With r2SCAN, we obtain for Ga4TiO8 (C2/m) (at 600 K) a third- to second-order force ratio F$_{3}$/F$_{2}$ in percent at classical thermal displacements of 21, a percentage contribution of four-phonon processes to the scattering of heat-carrying phonons of 17 and a tunnelling contribution as a percentage of thermal conductivity of 17.
Calculations on a-(Zr$_{0.44}$Ge$_{0.37}$Hf$_{0.19}$)O$_{2}$ with r2SCAN+rVV10 (remark: a learned potential made the glass) yield a mass density of 5.722 g/cm3, an E-modulus of 102.605 GPa, an average cation coordination number of 5.595, a mean bond length ⟨d⟩ of 2.026 Å and a formation energy per atom of -2.947 eV per atom.
Calculations on V8Co (R-3) with r2SCAN yield a ρ of 6.73 g/cm3, a formation energy ΔE$_{cp}$ relative to the most competing phases of 20 meV/atom, an atomisation energy per atom of 4.73 eV per atom and a DOS at E$_{F}$ of 1.06 per eV per atom.
With r2SCAN, we obtain for Y$_{3}$Ag$_{2}$Au (P4/mmm, #123) a position of the reflectivity dip of 390 nm and a R$_{min}$ at the reflectivity dip of 25 %.
Calculations on SrMoO$_{4}$ (P2$_{1}$/m, #11) with HSE06+BSE yield a binding energy of the lowest zero-momentum exciton of 2.367 eV, an optical gap (lowest bright exciton) of 3.903 eV and a n at 589 nm including e–h interaction of 1.943. In the lab, SrMoO4 (I41/a) shows a refractive index of 1.91 (at 589 nm).
With r2SCAN, we obtain for the (100) surface plane of Mg$_{8}$Ga (I4/mmm, #139) (top layer Mg$_{2}$Ga, then 2 Mg) a work function φ of 3.75 eV.
With r2SCAN+rVV10 with HSE06 band edges, we obtain for a substitutional F impurity at the S site ($\mathrm{F_{S}}$) in chalcostibite CuSbS$_{2}$ (4c site (0.38, 0.25, 0.6), most favorable growth conditions for this defect) (remark: further charges may be stable) a defect formation energy at mid-gap of 1.19 eV.
Calculations on KRhTe (P4/nmm, #129) with r2SCAN+rVV10 yield a ρ of 5.67 g/cm3, a formation energy ΔE$_{cp}$ relative to the most competing phases of 251 meV/atom, an atomisation energy per atom of 3.57 eV per atom and a DOS at E$_{F}$ of 0.69 per eV per atom.
With HSE06, we obtain for P on C's site in B2CS (I-42d) a (+/0) defect level above the top of the valence band of 2.15 eV and a (+/0) defect level below the bottom of the conduction band of 0.07 eV.
With r2SCAN+rVV10, we obtain for InSe (C2/m) (at 600 K) a third- to second-order force ratio F$_{3}$/F$_{2}$ in percent at classical thermal displacements of 27, a percentage contribution of four-phonon processes to the scattering of heat-carrying phonons of 23 and a tunnelling contribution as a percentage of thermal conductivity of 6.
Calculations on PbV(PO$_{4}$)$_{2}$ (C2/m, #12) with r2SCAN+U yield a per-atom electron population of the occupied Pb(6s) states of 1.9, a band center ε_6s − E$_{VBM}$ of occupied Pb states of -5.41 eV, a per-atom electron population of the occupied Pb(6p) states of 0.7, a band center ε_6p − E$_{VBM}$ of occupied Pb states of -3.93 eV, a per-atom electron population of the occupied V(3d) states of 2.9 and a band center ε_3d − E$_{VBM}$ of occupied V states of -3.50 eV.
With r2SCAN+U, we obtain for Ca$_{7}$NiIr$_{2}$O$_{12}$ (R32, #155) a d$_{NN}$(Ir–O) of 2.00 Å, a d$_{NN}$(Ni–O) of 2.18 Å and a d$_{NN}$(Ca–O) of 2.30 Å.
With r2SCAN, we obtain for PrOsH$_{5}$ (Cmcm, #63) a conduction-band density-of-states effective mass of 3.3 m_0, a 300 K effective density of conduction-band states N$_{C}$ of 1.5e+20 cm⁻³, an energy distance from the lowest conduction band to the next of 0.57 eV, a m$_{h}$ of 1.5 m_0, a density of states effective mass of holes of 5.0 m_0 and an effective DOS N$_{v}$ (T = 300 K) of 2.8e+20 cm⁻³.
With r2SCAN, we obtain for GdB$_{6}$O$_{9}$(OH)$_{3}$ (R3c, #161) a conduction-band density-of-states effective mass of 50 m_0, a 300 K effective density of conduction-band states N$_{C}$ of 8.8e+21 cm⁻³, a gap to the next-higher conduction band in the same spin channel of 0.00 eV, a ΔE from CBM to opposite-spin CBM of 1.45 eV, a m$_{h}$ of 10 m_0 and a density of states effective mass of holes of 10 m_0.
With r2SCAN, we obtain for YBiWO6 (P-31c) (remark: has imaginary modes) a frequency of the most unstable phonon mode of -86 cm-1 and a highest phonon frequency ω$_{max}$ of 786 cm-1.
With r2SCAN+rVV10, we obtain for SnF$_{4}$ (I4/mmm, #139) (600 K) a κ$_{lat}$ (a axis) of 3.8 W/mK and a b-direction phonon thermal conductivity k$_{ph}$ of 3.8 W/mK.
With r2SCAN, we obtain for Ti$_{2}$FeIr (P4/mmm, #123) a ρ of 10.14 g/cm3, a formation energy ΔE$_{cp}$ relative to the most competing phases of 29 meV/atom, an atomisation energy per atom of 5.93 eV per atom and a DOS at E$_{F}$ of 0.46 per eV per atom.
Calculations on La$_{2}$GeP (Cmcm, #63) with r2SCAN+rVV10 (remark: metallic, and in good metals electrons carry most of the heat) yield a bulk modulus divided by modulus of rigidity of 1.77, a longitudinal acoustic velocity of 4.68 km s⁻¹, a transverse wave speed c$_{T}$ of 2.66 km s⁻¹, an average speed of sound of 2.96 km s⁻¹, a characteristic Debye temperature Θ of 292 K and a κ$_{min}$ of 0.61 W/mK.
With r2SCAN, we obtain for La3Ni7Ag2 (R-3m) an unscreened Drude plasma frequency ħω_p of 2.67 eV, a lowest bare plasma energy over all polarisations of 2.26 eV, a lowest plasmon energy ħω_pl of 9.56 eV, a localised surface plasmon Q factor (−ε$_{1}$/ε$_{2}$) for 633 nm light of 0.11, a solar absorptance α$_{s}$ (opaque) of 40 % and a light transmittance τ$_{v}$ of a 10 nm layer of 22 %.
Calculations on Ba$_{2}$NiPd$_{3}$Sn$_{4}$ (P-4m2, #115) with r2SCAN yield a real part ε$_{1}$ of the complex permittivity for 633 nm light of -6.9 and an Im(ε) at 633 nm of 11.
With r2SCAN+U, we obtain for NiSc$_{2}$NpO$_{8}$ (C2/m, #12) a distance to the convex hull of 144 meV/atom and a ρ of 5.89 g/cm3.
With r2SCAN, we obtain for the (100) surface of Ir3Si4 (Pnma) (ending in half a plane of Si over Si and 2 Ir) a work function φ of 4.89 eV.
Calculations on Ti$_{12}$In$_{3}$Sn (Pmmm, #47) with r2SCAN yield an enthalpy of formation of -0.22 eV per atom.
Calculations on Mn3Nb6O11 (P-3m1) with r2SCAN+U yield an effective mass of electrons of 1.60 m_0.
With r2SCAN with HSE06 band edges, we obtain for interstitial Lu in LuTaO4 (I41/a) (in the growth that favours it most) a defect formation energy at mid-gap of 2.93 eV.
Calculations on Ag$_{3}$Al$_{5}$ (Amm2, #38) with r2SCAN yield an average partial charge on silver by Bader partitioning of -0.80 e and an average partial charge on aluminum by Bader partitioning of 0.48 e.
Calculations on the (0001) surface plane of HfS$_{2}$ (P6$_{3}$/mmc, #194) (top layer S, then Hf) with r2SCAN+rVV10 yield a theoretical electronic band gap of the surface of 1.35 eV.
Calculations on InGaAs$_{2}$(001) covered by Nb$_{2}$AlC with r2SCAN yield an interface energy E$_{int}$ of 0.65 J m-2.
Calculations on Y$_{8}$P$_{3}$NS$_{3}$ (R-3m, #166) with r2SCAN yield an enthalpy of formation of -1.90 eV per atom.
With r2SCAN, we obtain for the (111) surface plane of Cu$_{2}$ZnGeSe$_{2}$S$_{2}$ (Fmm2, #42) (top layer half a layer of Zn, then S and, on the other side, top layer half a layer of Zn, then Se) a surface energy averaged over both terminations of 0.55 J m-2 and a mean direction-averaged surface stress (tensile positive) of -0.2 N/m.
Calculations on AgV2O6 (P-1) with HSE06 yield a theoretical E$_{g}$ (direct) of 2.56 eV, a ρ of 4.03 g/cm3 and a formation energy ΔE$_{cp}$ relative to the most competing phases of 53 meV/atom.
With r2SCAN, we obtain for CaPt(BO$_{3}$)$_{2}$ (R-3, #148) a distance to the convex hull of 10 meV/atom, an atomisation energy per atom of 5.95 eV per atom, a ρ of 5.51 g/cm3 and a spin-orbit-corrected formation energy per atom of -2.242 eV per atom.